Simulation summary

According to revPBE, PdMn in P4/mmm has a magnetic moment per formula unit of 0.00 μB.
At the r2SCAN+rVV10 level, LiCs₂SbS₄ in #121 shows a magnetic moment of 0.00 μB/formula unit.
According to r2SCAN, AlCoMn₂ in #99 (remark: doubtful: a reported test of magnetic order or of stability may not show what is said of it) has a net magnetic moment of 7.76 μB/formula unit.
At the r2SCAN level, CoFeBaAs₂ in #119 shows a magnetic moment of 0.00 μB/formula unit.
At the r2SCAN+U+rVV10 level, Rb2CdCrCl6 in I4/mmm shows a magnetic moment of 4.0 μB/formula unit.
At the r2SCAN+rVV10 level, Hf₂NCl₂ in #164 shows a magnetic moment of 0.00 μB per formula unit.
At the r2SCAN level, Fe₃Ta₄ in #191 shows a net moment of 4.82 μB/formula unit.
At the HSE06 level, β-NaFeO2-type magnesium silicon nitride shows a magnetic moment per formula unit of 0.00 μB.
According to PBEsol, DyLiS₂ in #166 (remark: 4f moments left out) has a magnetic moment per formula unit of 0.00 μB.
At the r2SCAN level, PtPdFeV in #119 shows a M_tot per f.u. of 1.19 μ_B.
At the r2SCAN level, Fe₅SiB₂ in #140 shows a net magnetic moment of 11.3 μB per formula unit.
At the r2SCAN level, Cd4SeS3 in Pmn21 shows a magnetic moment per formula unit of 0.00 μB.
At the r2SCAN level, PaBa₂TlO₆ in #14 shows a net magnetic moment of 0.00 μB/formula unit.
According to r2SCAN+rVV10, AgZn2InS4 in I-4 has a M_tot per f.u. of 0.00 μ_B.
At the LDA level, Rh₂CoFeSc₂ in #12 (remark: another spin order may be lower) shows a total spin moment of 2.93 μB/formula unit.
At the r2SCAN level, SmBiAs₂O₈ in #82 (remark: 4f moments left out) shows a total spin moment per formula unit of 0.00 μB.